DFT results

Formula  Space group  Theory  Result
PdCo2Sn4  C2/m  HSE06  calculated band gap 0.00 eV
MoAl4  Cm  r²SCAN+SOC  density of states within about 0.4 eV of the Fermi level 0.336 states/eV per atom